| compound | space group | functional | net moment m per formula unit [μB] |
|---|---|---|---|
| (PH$_2$Cl)(PCl$_3$)(POCl$_3$)·H$_2$O | P1 | r2SCAN+D4 | 0.00 |